Calculated properties

Q: What does r²SCAN give for Zn6AgLa2 (Fm-3m, no. 225)?
A: The optical reflectivity R at 450 nm is 56 %, the optical reflectivity R at 550 nm is 67 %, the optical reflectivity R at 633 nm is 70 % and the optical reflectivity R at 650 nm is 70 %.

Q: What does r²SCAN give for Sr2Pt6GaGe (C2/m)?
A: The optical reflectivity R at 450 nm is 52 %, the optical reflectivity R at 550 nm is 49 %, the optical reflectivity R at 633 nm is 51 % and the optical reflectivity R at 650 nm is 51 %.

Q: What does r²SCAN give for ZrRuSi (Pnma)?
A: The optical reflectivity R at 450 nm is 48 %, the optical reflectivity R at 550 nm is 50 %, the optical reflectivity R at 633 nm is 51 % and the optical reflectivity R at 650 nm is 51 %.

Q: What does r²SCAN give for Al4AgCa (Cmcm, no. 63)?
A: The optical reflectivity R at 450 nm is 68 %, the optical reflectivity R at 550 nm is 68 %, the optical reflectivity R at 633 nm is 67 % and the optical reflectivity R at 650 nm is 66 %.

Task: estimate the r²SCAN result for PdRh (P3m1, no. 156).
Answer: optical reflectivity R at 450 nm 74 %, optical reflectivity R at 550 nm 75 %, optical reflectivity R at 633 nm 78 % and optical reflectivity R at 650 nm 78 %

Task: estimate the r²SCAN result for In4Mg2La3 (C2/m, no. 12).
Answer: optical reflectivity R at 450 nm 52 %, optical reflectivity R at 550 nm 52 %, optical reflectivity R at 633 nm 54 % and optical reflectivity R at 650 nm 54 %

Q: What does r²SCAN give for Sn2CuBa (Cmmm, no. 65)?
A: The optical reflectivity R at 450 nm is 46 %, the optical reflectivity R at 550 nm is 46 %, the optical reflectivity R at 633 nm is 49 % and the optical reflectivity R at 650 nm is 50 %.

Q: What does r²SCAN give for Pd4Ca2Ge3 (Cmce, no. 64)?
A: The optical reflectivity R at 450 nm is 44 %, the optical reflectivity R at 550 nm is 56 %, the optical reflectivity R at 633 nm is 62 % and the optical reflectivity R at 650 nm is 62 %.

Task: estimate the r²SCAN result for Ba3Pt2Zn2 (Immm).
Answer: optical reflectivity R at 450 nm 42 %, optical reflectivity R at 550 nm 50 %, optical reflectivity R at 633 nm 52 % and optical reflectivity R at 650 nm 51 %

Q: What does r²SCAN give for Ag5Y6 (Immm, no. 71)?
A: The optical reflectivity R at 450 nm is 36 %, the optical reflectivity R at 550 nm is 47 %, the optical reflectivity R at 633 nm is 54 % and the optical reflectivity R at 650 nm is 55 %.

Task: estimate the r²SCAN result for InPd7Se2 (I4/mmm, no. 139).
Answer: optical reflectivity R at 450 nm 53 %, optical reflectivity R at 550 nm 55 %, optical reflectivity R at 633 nm 61 % and optical reflectivity R at 650 nm 62 %

Q: What does r²SCAN give for Al2CuPd3Hf2 (P3m1, no. 156)?
A: The optical reflectivity R at 450 nm is 43 %, the optical reflectivity R at 550 nm is 40 %, the optical reflectivity R at 633 nm is 36 % and the optical reflectivity R at 650 nm is 35 %.

Task: estimate the r²SCAN result for NiCo3Si8 (Pm-3m, no. 221).
Answer: optical reflectivity R at 450 nm 38 %, optical reflectivity R at 550 nm 29 %, optical reflectivity R at 633 nm 23 % and optical reflectivity R at 650 nm 23 %

Task: estimate the r²SCAN result for Au5Ag6Mg (C2/m, no. 12).
Answer: optical reflectivity R at 450 nm 52 %, optical reflectivity R at 550 nm 87 %, optical reflectivity R at 633 nm 91 % and optical reflectivity R at 650 nm 91 %

Task: estimate the r²SCAN result for Pt4Pd3Mo2 (C2/m, no. 12).
Answer: optical reflectivity R at 450 nm 71 %, optical reflectivity R at 550 nm 70 %, optical reflectivity R at 633 nm 64 % and optical reflectivity R at 650 nm 64 %

Q: What does r²SCAN give for Pd4Tm3Ge4 (Immm, no. 71)?
A: The optical reflectivity R at 450 nm is 44 %, the optical reflectivity R at 550 nm is 47 %, the optical reflectivity R at 633 nm is 45 % and the optical reflectivity R at 650 nm is 45 %.

Q: What does r²SCAN give for Sn3In4Ca2 (C2/m, no. 12)?
A: The optical reflectivity R at 450 nm is 75 %, the optical reflectivity R at 550 nm is 76 %, the optical reflectivity R at 633 nm is 76 % and the optical reflectivity R at 650 nm is 77 %.

Task: estimate the r²SCAN result for Ga9Pd2Dy3 (Immm, no. 71).
Answer: optical reflectivity R at 450 nm 58 %, optical reflectivity R at 550 nm 61 %, optical reflectivity R at 633 nm 63 % and optical reflectivity R at 650 nm 63 %

Task: estimate the r²SCAN result for In5CoHf (P4/mmm, no. 123).
Answer: optical reflectivity R at 450 nm 58 %, optical reflectivity R at 550 nm 57 %, optical reflectivity R at 633 nm 51 % and optical reflectivity R at 650 nm 51 %

Task: estimate the r²SCAN result for In9Au2Ca3 (Immm, no. 71).
Answer: optical reflectivity R at 450 nm 67 %, optical reflectivity R at 550 nm 66 %, optical reflectivity R at 633 nm 65 % and optical reflectivity R at 650 nm 66 %

Q: What does r²SCAN give for Ni2YLaSi4 (Amm2, no. 38)?
A: The optical reflectivity R at 450 nm is 46 %, the optical reflectivity R at 550 nm is 48 %, the optical reflectivity R at 633 nm is 49 % and the optical reflectivity R at 650 nm is 49 %.

Task: estimate the r²SCAN result for Ag2PrGe2 (I4/mmm, no. 139).
Answer: optical reflectivity R at 450 nm 46 %, optical reflectivity R at 550 nm 47 %, optical reflectivity R at 633 nm 47 % and optical reflectivity R at 650 nm 48 %

Task: estimate the r²SCAN result for Ca3RuGa3 (C2/m).
Answer: optical reflectivity R at 450 nm 47 %, optical reflectivity R at 550 nm 52 %, optical reflectivity R at 633 nm 51 % and optical reflectivity R at 650 nm 51 %

Q: What does r²SCAN give for La2PdSn3 (Cm)?
A: The optical reflectivity R at 450 nm is 50 %, the optical reflectivity R at 550 nm is 53 %, the optical reflectivity R at 633 nm is 56 % and the optical reflectivity R at 650 nm is 56 %.

Task: estimate the r²SCAN result for InAgScLi (F-43m, no. 216).
Answer: optical reflectivity R at 450 nm 41 %, optical reflectivity R at 550 nm 48 %, optical reflectivity R at 633 nm 49 % and optical reflectivity R at 650 nm 50 %

Task: estimate the r²SCAN result for AgPd3Ca2Sb4 (P-4m2, no. 115).
Answer: optical reflectivity R at 450 nm 37 %, optical reflectivity R at 550 nm 27 %, optical reflectivity R at 633 nm 53 % and optical reflectivity R at 650 nm 56 %

Task: estimate the r²SCAN result for Sn4Ni2La3 (C2/m, no. 12).
Answer: optical reflectivity R at 450 nm 45 %, optical reflectivity R at 550 nm 47 %, optical reflectivity R at 633 nm 48 % and optical reflectivity R at 650 nm 48 %

Task: estimate the r²SCAN result for Al2NiTi (P4/mmm, no. 123).
Answer: optical reflectivity R at 450 nm 47 %, optical reflectivity R at 550 nm 49 %, optical reflectivity R at 633 nm 53 % and optical reflectivity R at 650 nm 53 %

Task: estimate the r²SCAN result for ZrMnGe (P4/nmm).
Answer: optical reflectivity R at 450 nm 46 %, optical reflectivity R at 550 nm 49 %, optical reflectivity R at 633 nm 51 % and optical reflectivity R at 650 nm 52 %

Q: What does r²SCAN give for Ti3TaIr2 (P4/mmm)?
A: The optical reflectivity R at 450 nm is 53 %, the optical reflectivity R at 550 nm is 49 %, the optical reflectivity R at 633 nm is 54 % and the optical reflectivity R at 650 nm is 55 %.

Q: What does r²SCAN give for WRh6Sn (P4/mmm)?
A: The optical reflectivity R at 450 nm is 69 %, the optical reflectivity R at 550 nm is 68 %, the optical reflectivity R at 633 nm is 65 % and the optical reflectivity R at 650 nm is 65 %.

Q: What does r2SCAN+rVV10 give for PtTe (R-3m, no. 166)?
A: The optical reflectivity R at 450 nm is 57 %, the optical reflectivity R at 550 nm is 57 %, the optical reflectivity R at 633 nm is 55 % and the optical reflectivity R at 650 nm is 54 %.